Task: estimate the r²SCAN result for hexagonal Tl<sub>3</sub>(CO<sub>3</sub>)F (P6<sub>3</sub>/m).
Answer: volume of the conventional unit cell 294.1 Å³ and number of atoms in the cell 16

Task: estimate the r2SCAN+D3(BJ) result for rhombohedral MoS<sub>2</sub> (R-3m).
Answer: cell volume V (hexagonal axes, 9 atoms) 159.5 Å³